Computed values

## ZrCl (P-3m1)
r²SCAN+rVV10 results
unit cell volume: 88.48 Å³
number of formula units Z: 2
volume per atom: 22.12 Å³

## chalcopyrite Ga$_{0.5}$Al$_{0.5}$As (#122)
PBEsol results
unit cell volume (16 atoms): 364.2 Å³

## Mn$_{2}$SiGe$_{3}$ (#38)
LDA results
remark: not the ground state
unit-cell volume: 151.1 Å³
number of formula units Z: 2

## D88 Zr$_{5}$Si$_{3}$
PET-MAD (a learned potential that was trained on r²SCAN), at its own relaxed structure and not DFT's results
cell volume (16 atoms): 309.6 Å³

## TiRu3Al2 (Cmmm)
r²SCAN+rVV10 results
unit-cell volume: 162.6 Å³
number of formula units Z: 2
volume per atom: 13.55 Å³

## Si$_{2}$SeS$_{3}$ (#5)
r2SCAN results
cell volume: 1217 Å³
number of formula units Z: 8

## Pb$_{3}$AsClBr$_{2}$ (#123)
PBEsol results
unit cell volume (7 atoms): 220.7 Å³
volume per atom: 31.53 Å³

## LaNbNi$_{2}$Si$_{2}$ (#187)
r2SCAN results
cell volume: 101.5 Å³
number of formula units Z: 1
volume per atom: 16.92 Å³

## HfVS$_{4}$ (#10)
vdW-DF-C09 results
volume of the unit cell (6 atoms): 112.9 Å³

## Zr$_{2}$Ge (#129)
r2SCAN results
unit cell volume (6 atoms): 121.0 Å³

## Li3GaAl2O6 (C2/m)
r2SCAN results
volume of the unit cell: 198.5 Å³
number of formula units Z: 2

## RhAu$_{2}$Zn$_{5}$ (#139)
r2SCAN results
unit cell volume: 233.9 Å³
number of atoms in the cell: 16